Calculated properties

r²SCAN+rVV10 shifted to the HSE06 gap run on Ca2PdCl8 (calcium palladium chloride) (space group C2/m) finished: calculated absorption threshold measured from the band-gap energy = 0.18 eV, direct optical absorption onset E_onset at 10 μm⁻¹ = 2.44 eV, coefficient of direct absorption for 589 nm light = 0.00 per μm, theoretical maximum power conversion efficiency of a 0.5 μm thick solar cell from direct absorption = 16.3 %
r2SCAN run on intermetallic MnZn2Ga (space group P4/mmm) finished: imaginary part of the interband dielectric function at 0.5 eV = 20, imaginary part of the interband dielectric function at 0.75 eV = 22, imaginary part of the interband dielectric function at 1 eV = 28, imaginary part of the interband dielectric function at 1.25 eV = 24, imaginary part of the interband dielectric function at 1.5 eV = 22, imaginary part of the interband dielectric function at 2 eV = 17
r2SCAN run on kotoite-type Mn3(BO3)2 finished: magnetic moment = 0.00 Bohr magnetons per atom
r²SCAN+U run on NiAu2ZrO4 (nickel gold zirconium oxide) (space group Pm) finished: D_calc = 9.72 g/cm^3, ΔE vs. competing phases = 78 meV per atom, density of states at the Fermi level = 0.28 per eV per atom
HSE06+D3 run on SrZrSe3 (strontium zirconium selenide) (space group Pnma) finished: magnetic moment = 0.00 Bohr magnetons per atom
r²SCAN+U run on CaFeTeO6 (space group P-31c) finished: calcium electric field gradient (Vzz) = -2.21 ×10²¹ V/m², EFG asymmetry parameter η at the Ca site = 0.39, absolute value of the nuclear quadrupole coupling constant of calcium = 2.18 MHz, highest-frequency Ca NQR line = 0.460 MHz, iron electric field gradient (Vzz) = -1.89 ×10²¹ V/m², EFG asymmetry parameter η at the Fe site = 0.96
HSE06 run on KRb3I4 (space group Cmmm) finished: calculated band gap = 4.80 eV
r2SCAN run on SrLaAlO4 (strontium lanthanum aluminum oxide) (space group I4mm) (remark: signs depend on the cell's orientation) finished: Pockels coefficient r33 = -4.26 pm/V, Pockels coefficient r13 = 1.27 pm/V, Pockels coefficient r51 = 1.11 pm/V
r²SCAN with HSE06 band edges run on NH4ScAs2O7 (space group P2_1/c), fluorine-for-oxygen substitution (F(O)), 4e (0.15, 0.6, 0.02), μi from equilibrium with the host's decomposition phases (remark: The perfect crystal gains by a distortion that a defect or a carrier set off in another calculation, so it is probably unstable at 0 K, and these numbers are for the undistorted form) finished: charge-state +1 formation energy (EF at the VB maximum) = -1.86 eV, charge-state 0 formation energy (EF at the VB maximum) = 1.57 eV, charge-state -1 formation energy (EF at the VB maximum) = 4.18 eV
r2SCAN run on intermetallic Hf2CrAl3 (space group P6_3/mmc) finished: D(EF) = 0.44 per eV per atom
r2SCAN run on K2Na(O2)2 (space group Ibam) finished: magnetic moment = 0.14 Bohr magnetons per atom
r2SCAN run on NiBiAs (nickel bismuth arsenide) (space group Pmn2_1) finished: L* = 83, CIELAB a* (+ red, − green) = 0.00, CIELAB b* (+ yellow, − blue) = 2, chroma C* = 2
r2SCAN run on intermetallic Fe2RuIr9 (space group P4/mmm) finished: mean Bader charge on iron atoms = 0.91 e, mean Bader charge on ruthenium atoms = 0.42 e, mean Bader charge on iridium atoms = -0.25 e
r²SCAN+U run on Pa3PuO8 (space group Pm-3m) finished: magnitude of the spin contribution to the protactinium magnetic moment in the presence of SOC = 0.06 μ_B, magnitude of the spin contribution to the plutonium magnetic moment in the presence of SOC = 4.23 μ_B, total ms (with SOC) = 5.01 μB per formula unit
PBEsol run on Nb3WO6 (niobium tungsten oxide) (space group R3) finished: mean atomic volume = 11.1 Å³ per atom
r2SCAN run on Ba2Cu6P3 (space group P-62m) finished: bulk modulus B = 49 GPa